Formula	Symmetry	System	Functional	Remark	Result
InAlCl$_{6}$	C2	-0.5% (001) biaxial strain	PET-MAD-S 1.6+D3(BJ) (machine-learned potential)	-	lowest optical phonon frequency at Γ (imaginary shown as negative) 83.29 cm-1
Sb$_{2}$ScAlO$_{6}$	R3m	sheared by +2.25% between the [1-100] and [0001] axes	PBEsol	without LO-TO splitting	maximum zone-center phonon frequency (no LO-TO splitting) 746 cm-1
Tl2TmYSe4	P2/m	-	r2SCAN+rVV10	4f levels left out	hull distance 1 meV/atom; crystal density 7.25 g cm⁻³; ΔH$_{f}$ (incl. SOC) -1.569 eV/atom
KNbS2	P63/mmc	P on S's site	r2SCAN with HSE06 band edges	-	(0/-) level relative to the valence band maximum 0.06 eV; (0/-) level's depth below the conduction band minimum 1.23 eV